Calculated properties

## tetragonal AgIn3P2Se2 (#115), Ni_{In} defect, Wyckoff position 1d (0, 0, 0.5)
r2SCAN+rVV10 with HSE06 band edges results
remark: further charges may be stable
unpaired-electron count n_unp at a net charge of -1: 2

## orthorhombic HfNb5 (#65)
r2SCAN meta-GGA results
interband part of Im ε(ω) at a photon energy of 0.5 eV: 136
interband part of Im ε(ω) at a photon energy of 0.75 eV: 69
interband part of Im ε(ω) at a photon energy of 1 eV: 39
interband part of Im ε(ω) at a photon energy of 1.25 eV: 23
interband part of Im ε(ω) at a photon energy of 1.5 eV: 18
interband part of Im ε(ω) at a photon energy of 2 eV: 13